| Formula | Space group | System | Functional | Cleavage energy E$_{cl}$ [J m-2] |
|---|---|---|---|---|
| Hf3S5Te | R3 | sheet, 1 layer | PBE+D3(BJ) | 0.37 |